DFT results

crystal	space group	method	volume [Å³ per atom]
tetragonal In2Cu4MnTi	P4/mmm	r2SCAN	14.8
trigonal Ta2CuS4	P3m1	r2SCAN+rVV10	17.6